We ran DFT-r2SCAN on Pt6CrTa in No. 123 and found that its principal EFG component Vzz at the Ta site is -3.36 ×10²¹ V/m², its ηQ(Ta) is 0.00, its abs(CQ) for Ta is 258 MHz, its max. NQR freq. (Ta) is 55.2 MHz, its principal EFG component Vzz at the Cr site is -2.24 ×10²¹ V/m² and its ηQ(Cr) is 0.00. When C20H20I3N4O2Re in No. 2 is calculated with r²SCAN+rVV10, the principal EFG component Vzz at the Re site is -64.6 ×10²¹ V/m², the ηQ(Re) is 0.06, the abs(CQ) for Re is 3030 MHz, the max. NQR freq. (Re) is 908 MHz, the principal EFG component Vzz at the O site is -8.11 ×10²¹ V/m² and the ηQ(O) is 0.01.